DFT results

Within vdW-DF3-opt2, Bi2 Sr3 (P3̄m1, No. 164) is found to have a unit cell volume of 198.1 Å³ and a number of formula units Z of 1.

Hf3TiC4 (Pm-3m) was studied in r2SCAN meta-GGA, where its unit cell volume equals 95.84 Å³ and its number of atoms in the cell equals 8.